Within r2SCAN+rVV10, Li3Be2I7 in Cmce is found to have a volume of the unit cell (48 atoms) of 1453 Å³.
Within r²SCAN, FrZn3F9 in P6/mmm is found to have a unit cell volume of 185.0 Å³ and a number of atoms in the cell of 13.